crystal  space group  case  functional  remark  result
L12 Ag3Mg  Pm-3m  -  EAM (force field)  -  lowest zone-center optical phonon frequency (negative if imaginary) 103.1 1/cm
FeCsF6  R-3m, rhombohedral  using the FrFeF6 cell parameters  B3LYP  -  lowest zone-center optical phonon frequency (negative if imaginary) 24.16 1/cm
IrSF  P3m1, trigonal  -  r2SCAN+rVV10  -  cell volume per atom 15 Å³/atom
Mn6GePo4  I4/mmm, tetragonal  transition: Néel  HSE06 fit to orders, Monte Carlo  -  T_N (HSE06, fit to magnetic configurations) 359 K
In2RuY6  P31m, trigonal  cadmium substitutional on indium, 1/6 substitution  BLYP  -  density of states N(E) averaged over approximately EF ± 0.4 eV 1.284 states/eV per atom
MgPd electrode on a-ZrO2  -  -  r2SCAN  a learned potential made the glass  Φm of the separated electrode 3.54 eV; rigid work of separation 1.92 J/m^2
Cd2PdMn3Ti2  Fmmm, orthorhombic  -  PBEsol  doubtful  ΔHf 0.0 eV atom⁻¹
rock salt AlN  -  sulfur substitutional on nitrogen  r2SCAN with HSE06 band edges  -  E(+1/0) - E_VBM 5.51 eV; E_CBM - E(+1/0) 0.54 eV; E(0/−1) - E_VBM 5.96 eV; E_CBM - E(0/−1) 0.09 eV